First-principles data

1. Pd<sub>2</sub>AuIn<sub>2</sub> [P4/mbm, No. 127]: r2SCAN Im ε<sub>inter</sub> at ħω = 3 eV 9.4, Im ε<sub>inter</sub> at ħω = 5 eV 6.4
2. Sr<sub>2</sub>Pt<sub>4</sub>In<sub>3</sub>Ge [P-4m2, No. 115]: r2SCAN Im ε<sub>inter</sub> at ħω = 0.5 eV 91, Im ε<sub>inter</sub> at ħω = 0.75 eV 46, Im ε<sub>inter</sub> at ħω = 1 eV 37, Im ε<sub>inter</sub> at ħω = 1.25 eV 30, Im ε<sub>inter</sub> at ħω = 1.5 eV 20, Im ε<sub>inter</sub> at ħω = 2 eV 14
3. Sc<sub>4</sub>ZnGaAl<sub>2</sub> [R-3m, No. 166]: r2SCAN Im ε<sub>inter</sub> at ħω = 0.5 eV 1.9, Im ε<sub>inter</sub> at ħω = 0.75 eV 7.7, Im ε<sub>inter</sub> at ħω = 1 eV 12, Im ε<sub>inter</sub> at ħω = 1.25 eV 20, Im ε<sub>inter</sub> at ħω = 1.5 eV 38, Im ε<sub>inter</sub> at ħω = 2 eV 26
4. Sc<sub>3</sub>Ge<sub>2</sub>S [Immm, No. 71]: r2SCAN Im ε<sub>inter</sub> at ħω = 3 eV 11, Im ε<sub>inter</sub> at ħω = 5 eV 6.3
5. Zr2NbRu [P4/mmm]: r2SCAN Im ε<sub>inter</sub> at ħω = 3 eV 19, Im ε<sub>inter</sub> at ħω = 5 eV 13
6. Ti<sub>4</sub>Ir<sub>5</sub>Cu [P4/mmm, No. 123]: r2SCAN Im ε<sub>inter</sub> at ħω = 3 eV 28, Im ε<sub>inter</sub> at ħω = 5 eV 13
7. YRhBi [Pnma, No. 62]: r2SCAN Im ε<sub>inter</sub> at ħω = 3 eV 14, Im ε<sub>inter</sub> at ħω = 5 eV 8.9
8. AgAu<sub>4</sub>Zn<sub>8</sub> [Pmm2, No. 25]: r2SCAN Im ε<sub>inter</sub> at ħω = 0.5 eV 134, Im ε<sub>inter</sub> at ħω = 0.75 eV 70, Im ε<sub>inter</sub> at ħω = 1 eV 41, Im ε<sub>inter</sub> at ħω = 1.25 eV 39, Im ε<sub>inter</sub> at ħω = 1.5 eV 26, Im ε<sub>inter</sub> at ħω = 2 eV 19
9. Sr<sub>5</sub>InAl<sub>8</sub> [R-3m, No. 166]: r2SCAN Im ε<sub>inter</sub> at ħω = 3 eV 13, Im ε<sub>inter</sub> at ħω = 5 eV 4.6
10. LaCu<sub>11</sub>Ga [C2/m, No. 12]: r2SCAN Im ε<sub>inter</sub> at ħω = 0.5 eV 112, Im ε<sub>inter</sub> at ħω = 0.75 eV 86, Im ε<sub>inter</sub> at ħω = 1 eV 52, Im ε<sub>inter</sub> at ħω = 1.25 eV 39, Im ε<sub>inter</sub> at ħω = 1.5 eV 26, Im ε<sub>inter</sub> at ħω = 2 eV 14
11. CuAu12Zn3 [P4/mmm]: r2SCAN Im ε<sub>inter</sub> at ħω = 3 eV 9.8, Im ε<sub>inter</sub> at ħω = 5 eV 4.7
12. Rh<sub>2</sub>CrSi [I4/mmm, No. 139]: r2SCAN Im ε<sub>inter</sub> at ħω = 3 eV 21, Im ε<sub>inter</sub> at ħω = 5 eV 10
13. PrNi<sub>2</sub> [Fd-3m, No. 227]: r2SCAN Im ε<sub>inter</sub> at ħω = 0.5 eV 56, Im ε<sub>inter</sub> at ħω = 0.75 eV 66, Im ε<sub>inter</sub> at ħω = 1 eV 59, Im ε<sub>inter</sub> at ħω = 1.25 eV 48, Im ε<sub>inter</sub> at ħω = 1.5 eV 31, Im ε<sub>inter</sub> at ħω = 2 eV 27
14. Sc<sub>4</sub>CoRh<sub>3</sub> [P4/mmm, No. 123]: r2SCAN Im ε<sub>inter</sub> at ħω = 0.5 eV 91, Im ε<sub>inter</sub> at ħω = 0.75 eV 50, Im ε<sub>inter</sub> at ħω = 1 eV 36, Im ε<sub>inter</sub> at ħω = 1.25 eV 25, Im ε<sub>inter</sub> at ħω = 1.5 eV 19, Im ε<sub>inter</sub> at ħω = 2 eV 11
15. Ca<sub>4</sub>MgNb<sub>3</sub>N<sub>8</sub> [R-3m, No. 166]: r2SCAN Im ε<sub>inter</sub> at ħω = 3 eV 8.9, Im ε<sub>inter</sub> at ħω = 5 eV 4.2
16. BaPd2PtGa4 [R-3m]: r2SCAN Im ε<sub>inter</sub> at ħω = 3 eV 7.9, Im ε<sub>inter</sub> at ħω = 5 eV 6.3
17. CaAu2Si [Cmcm]: r2SCAN Im ε<sub>inter</sub> at ħω = 0.5 eV 86, Im ε<sub>inter</sub> at ħω = 0.75 eV 40, Im ε<sub>inter</sub> at ħω = 1 eV 21, Im ε<sub>inter</sub> at ħω = 1.25 eV 12, Im ε<sub>inter</sub> at ħω = 1.5 eV 11, Im ε<sub>inter</sub> at ħω = 2 eV 9.0
18. Sr3Cu2Ga7 [R-3m]: r2SCAN Im ε<sub>inter</sub> at ħω = 0.5 eV 88, Im ε<sub>inter</sub> at ħω = 0.75 eV 51, Im ε<sub>inter</sub> at ħω = 1 eV 44, Im ε<sub>inter</sub> at ħω = 1.25 eV 32, Im ε<sub>inter</sub> at ħω = 1.5 eV 29, Im ε<sub>inter</sub> at ħω = 2 eV 18
19. YZr<sub>2</sub>Ag [P4mm, No. 99]: r2SCAN Im ε<sub>inter</sub> at ħω = 3 eV 12, Im ε<sub>inter</sub> at ħω = 5 eV 5.6
20. NbMnRuIr [F-43m]: r2SCAN Im ε<sub>inter</sub> at ħω = 3 eV 33, Im ε<sub>inter</sub> at ħω = 5 eV 12
21. Zr<sub>3</sub>CBi [Cmcm, No. 63]: r2SCAN Im ε<sub>inter</sub> at ħω = 0.5 eV 46, Im ε<sub>inter</sub> at ħω = 0.75 eV 36, Im ε<sub>inter</sub> at ħω = 1 eV 28, Im ε<sub>inter</sub> at ħω = 1.25 eV 24, Im ε<sub>inter</sub> at ħω = 1.5 eV 23, Im ε<sub>inter</sub> at ħω = 2 eV 16
22. Mg<sub>6</sub>Ni<sub>16</sub>As<sub>7</sub> [Fm-3m, No. 225]: r2SCAN Im ε<sub>inter</sub> at ħω = 3 eV 9.8, Im ε<sub>inter</sub> at ħω = 5 eV 5.7
23. Sc<sub>2</sub>Pt<sub>2</sub>CuZn [Ibam, No. 72]: r2SCAN Im ε<sub>inter</sub> at ħω = 3 eV 13, Im ε<sub>inter</sub> at ħω = 5 eV 8.6
24. Ir6Ga5Al [Immm]: r2SCAN Im ε<sub>inter</sub> at ħω = 0.5 eV 19, Im ε<sub>inter</sub> at ħω = 0.75 eV 27, Im ε<sub>inter</sub> at ħω = 1 eV 27, Im ε<sub>inter</sub> at ħω = 1.25 eV 23, Im ε<sub>inter</sub> at ħω = 1.5 eV 20, Im ε<sub>inter</sub> at ħω = 2 eV 16